First-principles data

With r²SCAN, we obtain for AgMnO8Se2 (space group C2/m) an electron effective mass along [010] of 2.4 mₑ, an electron m* at 2° relative to [10−1] of 2.9 mₑ and an electron m* at 7° relative to [101] of 7.3 mₑ.
Calculations on O8P2PuSr (space group C2/m) with r2SCAN+U yield a modulus of the Pu atomic spin moment with SO coupling of 3.40 Bohr magnetons and a total spin moment M_spin with spin–orbit coupling (SOC) of 3.85 μB per formula unit.
With r²SCAN, we obtain for LaPS (space group Pnma) (at 300 K) a lattice thermal conductivity along the a axis within a single 100 nm grain of 3.4 W m-1 K-1, a b-axis lattice thermal conductivity of a single 100 nm grain of 5.1 W m-1 K-1 and a lattice thermal conductivity along the c axis within a single 100 nm grain of 1.8 W m-1 K-1.
Calculations on RuAl(110)/corundum-structured Al2O3(01−12) with r2SCAN+rVV10 yield an equilibrium interfacial distance d_0 of 2.04 Å.
Calculations on barium zinc uranium telluride (Ba2ZnUTe5) (space group Cmc21) with r2SCAN+rVV10 yield a modulus of the U atomic spin moment with SO coupling of 2.02 Bohr magnetons.
With r2SCAN+SOC, we obtain for electrons as charge carriers in ordered CdTe0.875Se0.125 (space group F-43m) a thermopower at room temperature for a doping level of 1e+18 cm⁻³ of -199 μV/K and a thermopower at room temperature for a doping level of 1e+19 cm⁻³ of -66 μV/K.
With GGA-PBEsol, we obtain for CaZr2Ir2 (space group I4/mmm) a volume per atom of 22 Å³ per atom.
With r2SCAN+U, we obtain for KCr(CO3)2 (space group R-3) a ΔH_f of -1.9 eV atom⁻¹.
Calculations on intermetallic La3Zn2Ga2 (space group C2/m) with GGA-PBEsol yield a volume per atom of 24 Å³ per atom.
With r²SCAN, we obtain for the (100) surface of monoclinic Dy2O3 (space group C2/m) (ending in DyO over O and, on the other side, ending in O over Dy) an avg. surface energy γ_s of 1.35 J m-2, a filled surface-state level above E_v of 0.23 eV, an E_CBM − E_SS (lowest unoccupied surface state) of 0.92 eV and a directionally averaged mean tensile surface stress f of 0.9 N/m.
Calculations on Ta2WMoAs4 (space group Amm2) with HSE06 yield an electronic density of states near the Fermi level (within about 0.2 eV) of 0.318 states/eV per atom.
With MS-B86bl, we obtain for Mn2CoAl (space group F-43m) a computed gap between the highest occupied and lowest unoccupied levels of 0.000 eV.
Calculations on InSb2Te (space group C2/m) with r2SCAN+rVV10 yield a Sb quadrupolar coupling magnitude of 65.7 MHz, a highest NQR transition frequency for Sb of 17.5 MHz, a principal EFG component V_zz at the Te site of 26.2 ×10²¹ V/m² and an electric field gradient asymmetry η at the tellurium nucleus of 0.20.
With r2SCAN+rVV10, we obtain for Br5Cd2Cl2Cs3 (space group I4/mmm) a m_h* (ab plane) of 1.9 mₑ.
Calculations on lithium neptunium vanadium sulfide (Li2Np2VS6) (space group C2/m) with r2SCAN shifted to the HSE06 gap yield a computed absorption onset energy minus bandgap of 0.07 eV, a 589 nm absorption coefficient due to k-conserving transitions of 18 per μm and a photovoltaic efficiency limit of a 0.5 μm film from direct optical transitions of 31.1 %.
With r2SCAN+rVV10 shifted to the HSE06 gap, we obtain for CsCmTe2 (space group R-3m) a computed absorption onset energy minus bandgap of 0.18 eV, a direct absorption edge (α = 10 μm⁻¹) of 2.75 eV, a 589 nm absorption coefficient due to k-conserving transitions of 0.52 per μm and a photovoltaic efficiency limit of a 0.5 μm film from direct optical transitions of 17.5 %.
With N12-SX, we obtain for MnO2SSeSr2Zn (space group P3m1) (1 + 1 superlattice) (remark: doubtful: the result may have an error that comes from the set-up or the analysis) a photon energy at which the absorption coefficient reaches 10 μm⁻¹ of 4.308 eV.
With r²SCAN, we obtain for intermetallic Pd2Au3In2 (space group C2/m) a n(Pd 4d) per atom summed over filled states of 9.4, an E_F-referenced center of mass of the occupied Pd 4d partial DOS of -2.75 eV, a n(Au 5d) per atom summed over filled states of 9.7, an E_F-referenced center of mass of the occupied Au 5d partial DOS of -4.73 eV, a n(In 5s) per atom summed over filled states of 1.2 and an E_F-referenced center of mass of the occupied In 5s partial DOS of -6.44 eV.
With GGA-PBEsol, we obtain for VNb2Rh3 (space group P4/mmm) a lowest zone-center optical phonon frequency (negative if imaginary) of 84.11 cm^-1.
Calculations on the (010) surface plane of silver manganese chromium sulfide (Ag2MnCr2S6) (space group C2/m) (10.2 Å film) with PBEsol+DMFT yield a largest screened d-shell local moment in the paramagnetic phase of 3.283 Bohr magnetons and a maximum instantaneous local moment of a d shell of 3.491 Bohr magnetons.
With r2SCAN+rVV10, we obtain for GeTeSe glass (atomic ratio Ge:Te:Se = 14:73:13) (remark: a learned potential made the glass; its conductivities tend to be high) a k_min(300 K) in the Cahill-Pohl model of 0.23 W m-1 K-1, a high-temperature minimum thermal conductivity (Cahill model) of 0.24 W m-1 K-1, a longitudinal acoustic (LA) sound velocity v_LA of 2.18 km s⁻¹ and a transverse speed of sound of 1.18 km s⁻¹.
With r²SCAN, we obtain for Sn substituting for Al (next to 4 Sb) in In4Al3As2Sb5 (space group Cm) (1 in 9) a substitution energy of 1.1 eV.
With r²SCAN, we obtain for ordered LiTa0.75Nb0.25O3 (space group R3) a G-modulus of 86 GPa and an elastic modulus of 211 GPa.
Experiment gives SiO2 (P3221) a static permittivity of 4.5 (quartz, at 1.8 GHz). With GGA-PBEsol, we obtain for α-quartz SiO2 (space group P3221) a static relative permittivity of 5.